DFT results

Pd3Cu2Ag (P4/mmm, No. 123) by r²SCAN => ρ(300 K) 3.9 micro-ohm cm